DFT results

Within r2SCAN+U, Na2Ti3Cl8 (C2/m) is found to have a vibrational free energy (50 K) of 31 meV/atom, a vibrational free energy (100 K) of 27 meV/atom, a vibrational free energy (200 K) of 8 meV/atom, a vibrational free energy (298 K) of -21 meV/atom, a vibrational free energy (600 K) of -155 meV/atom and a vibrational free energy (1000 K) of -392 meV/atom. Mg2Pt (I4/mcm) was studied in r2SCAN, where its vibrational free energy (50 K) equals 33 meV/atom, its vibrational free energy (100 K) equals 30 meV/atom, its vibrational free energy (200 K) equals 12 meV/atom, its vibrational free energy (298 K) equals -16 meV/atom, its vibrational free energy (600 K) equals -146 meV/atom and its vibrational free energy (1000 K) equals -377 meV/atom.